Computed values

Cu3 Se2 Te2 V1(110) surface (#35), terminated by half a layer of Cu over Te by r2SCAN meta-GGA → surface LUMO depth below the bulk conduction band minimum 0.13 eV, scalar surface stress ½ Tr f (positive if tensile) 0.2 N/m
Ir3 Ru3 V2 (#187) by r2SCAN meta-GGA → mean Bader effective charge QB of V 1.27 e, mean Bader effective charge QB of Ru -0.20 e, mean Bader effective charge QB of Ir -0.65 e
YCr(BO3)2 (R-3) by r2SCAN+U → Vzz at the B nucleus 2.79 ×10²¹ V/m², quadrupole asymmetry parameter for boron 0.00, magnitude of e²qQ/h at the B site 2.73 MHz, B NQR frequency ν_NQR (highest line) 1.37 MHz, Vzz at the O nucleus -6.31 ×10²¹ V/m², quadrupole asymmetry parameter for oxygen 0.88
Gd1 La1 N2 (#166) by r2SCAN meta-GGA → Néel point 15 K, mean-field transition temperature TMF 25 K, paramagnetic Curie–Weiss temperature 25 K, width of the magnon spectrum 2.8 meV
ZnPt3O6 (Cmmm), C on O's site, site 8p at 0.21 0.37 0, in equilibrium with the phases into which the crystal would decompose by r2SCAN with HSE06 band edges (remark: further charges may be stable) → defect formation energy ΔHD,q (q = 0, EF = EV) 4.40 eV
C₁₁H₁₄N₂O₅ (#4) by r2SCAN+rVV10 → electron effective mass 3.50 m0
RuTe₂(110) (Pa-3) with a Na₂PtO₂(001) (Immm) overlayer by r2SCAN+rVV10 → ideal work of separation 0.499 J m-2, closest atomic contact across the interface 3.08 Å, interface dipole barrier -1.87 eV
Mg4 Pd5 Sn1 (#123) by r2SCAN meta-GGA (remark: metallic, and in good metals electrons carry most of the heat) → Pugh's ratio B/G 4.33, longitudinal wave velocity 4.28 km s⁻¹, transverse sound velocity 1.80 km s⁻¹, mean acoustic wave velocity 2.03 km s⁻¹, Debye temp. 239 K, κ_min 0.68 W/(m·K)
AlB2-type CaSi2 (P6/mmm), at 10 GPa by r2SCAN meta-GGA → lattice constant a 3.941 Å, cell length c 3.994 Å, density 2.976 g/cm^3, mean NN distance 2.526 Å, smallest first-neighbour distance of silicon 2.275 Å, first-shell Si bond distance (max.) 2.275 Å; vs measured: CaSi2 (C12, R-3m) at ambient pressure: density 2.5 g/cm³
NbSe3 (P21/m) by DFT (PBEsol) → unscreened plasma frequency 1.7 eV, Fermi velocity vF (rms) 0.37 ×10⁶ m/s, Allen–Dynes logarithmically averaged phonon energy 13 meV, λ-weighted rms phonon frequency √⟨ω²⟩ 16 meV, EPC constant λ × second moment of the phonon energy ⟨ω²⟩ 130 meV², phonon energy ħω where cumulative λ(ω) reaches λ/2 11 meV; vs measured: plasma energy 1.15 eV (along chain direction)
Au1 Cu1 Ir1 (#129) by r2SCAN meta-GGA → C_abs/V of a small sphere in water (400–700 nm) 13 μm²/μm³, C_abs/V of a small sphere in water (700–1350 nm) 2.6 μm²/μm³
Cu2 Ga2 Mg1 Sr1 (#164) by r2SCAN meta-GGA → optical dielectric constant (real part, 633 nm) -2.0, ε2 at 633 nm 20